Simulation summary

* monoclinic SiP2O7 [P21/c], n-type conduction: r²SCAN + SOC Seebeck coefficient at 300 K (doping 1e+18 per cm³) -410 μV/K, Seebeck coefficient at 300 K (doping 1e+19 per cm³) -219 μV/K, Seebeck coefficient at 300 K (doping 1e+20 per cm³) -72 μV/K
* F6 K1 Na1 Pb2 [P21/c]: r2SCAN meta-GGA energy above hull 29 meV/atom, cohesive energy 3.97 eV/atom, density 5.65 g/cm³, formation energy with spin-orbit coupling -2.614 eV/atom
* Ir1 Pb1 Zr1 [P-62m]: HSE06 hybrid DFT formation energy -0.56 eV/atom
* Br6 Ni2 Sn1 [P-31c]: r²SCAN+rVV10 density 4.80 g/cm³, energy above competing phases 82 meV/atom, cohesive energy 3.12 eV/atom
* CoGa2 [P21/m], Cd substituting for Ga (11-fold site), 1 in 24: optB88-vdW density of states within about 0.4 eV of the Fermi level 0.448 states/eV per atom
* FeCmTeO6 [P-31c]: HSE06 hybrid DFT computed least direct gap 3.71 eV, computed band gap with spin-orbit coupling 3.19 eV
* Co1 O4 Sb1 [Cmmm]: r²SCAN+U bulk modulus 239 GPa
* Dy3 Ru4 Si12 [Cmce]: r2SCAN meta-GGA resistivity times mean free path along worst axis 50.8 ×10⁻¹⁶ Ω m²
* C11H11NO2 [P21/m]: r²SCAN+rVV10 electron effective mass 4.70 m_e
* N3 Sr3 W1 [P63/m]: r2SCAN meta-GGA colour CIELAB (L*) 56, colour CIELAB (a*) -3, colour CIELAB (b*) -3, colour CIELAB (C*) 4
* YbCrTeO6 [P-31c]: r²SCAN+U electrons per atom (filled shells, Yb 5d) 1.0, band centre from the valence band top (filled shells, Yb 5d) -3.87 eV, electrons per atom (filled shells, Yb 4f) 13.1, band centre from the valence band top (filled shells, Yb 4f) -1.73 eV, electrons per atom (filled shells, Cr 3d) 4.1, band centre from the valence band top (filled shells, Cr 3d) -2.01 eV
* beta-Si3N4 [P63/m], C on Si's site next to O on N's site: HSE06 hybrid DFT (remark: the host may rearrange around O_N(0)) binding energy (positive if they attract) (C_Si(0) + O_N(0) → C_Si–O_N(0)) 2.67 eV
* Ag1 Eu1 P1 [P63/mmc]: r2SCAN meta-GGA density of states within about 0.4 eV of the Fermi level 1.932 states/eV per atom, spin polarisation near the Fermi level 99.17 %, largest spin moment on one atom 6.912 μB
* titanite-type CaAlTaO5, Tb replacing Ca (Tb_Ca): r²SCAN with HSE06 band edges (remark: further charges may be stable; 4f levels left out) transition level above valence band (+1/0) 4.80 eV, transition level below conduction band (+1/0) 0.74 eV
* HfZrTiZn [P4mm]: r2SCAN meta-GGA mean Bader basin volume (Hf) 22.5 Å³, mean Bader basin volume (Zr) 19.6 Å³, mean Bader basin volume (Ti) 14.2 Å³, mean Bader basin volume (Zn) 20.4 Å³
* Y3NbO7 [C2221]: r2SCAN meta-GGA nearest neighbours (Nb–O) 1.91 Å, nearest neighbours (Y–O) 2.21 Å
* hafnium carbide (001)/titanium (0001) interface: r²SCAN+rVV10 work of separation 3.51 J/m², work of adhesion (at most twice the metal's surface energy) 3.51 J/m², contact angle 63 degrees, spacing 1.77 Å
* Rh4GeSb3 [Pm]: r2SCAN meta-GGA magnetic moment 0.00 μB/atom
* Sr2GeSbTe5 [Cmc21]: r²SCAN+rVV10 states at the Fermi level per eV per atom of its element (Sr 4d) 0.052, states at the Fermi level per eV per atom of its element (Ge 4s) 0.34, states at the Fermi level per eV per atom of its element (Ge 4p) 0.077, states at the Fermi level per eV per atom of its element (Sb 5s) 0.016, states at the Fermi level per eV per atom of its element (Sb 5p) 0.095, states at the Fermi level per eV per atom of its element (Te 5s) 0.008
* lanthanum monosilicide contact to InGaAs2 (110): r²SCAN with HSE06 band edges (remark: this method failed a lab check: a barrier's change between two contacts on one III–V crystal; this method failed a lab check: a barrier's change between two nitrides or other such compounds on Si or Ge) electron barrier -0.07 eV, hole barrier 0.59 eV
* non-crystalline Al25Hf12.5O62.5 (at.%), Cr replacing Al (Cr_Al): HSE06 hybrid DFT (remark: this method missed its lab check; a learned potential made the glass; often inside a band) standard deviation over sites of the vertical level above valence band (charge +1 to +2) 0.16 eV, standard deviation over sites of the vertical level above valence band (charge 0 to -1) 0.27 eV
* Ba3 In2 Sr2 [R-3m]: r2SCAN meta-GGA volume 43.2 Å³/atom
* Ge1 La3 Pd5 [Imma]: r2SCAN meta-GGA colour CIELAB (L*) 75, colour CIELAB (a*) 1, colour CIELAB (b*) 3, colour CIELAB (C*) 3
* ordered In0.2Al0.8Sb [Imm2], Mg replacing In (Mg_In), in the growth that favours it most: r²SCAN+rVV10 with HSE06 band edges formation energy with Fermi level at valence band top (charge 0) 0.80 eV, formation energy with Fermi level at valence band top (charge -1) 0.83 eV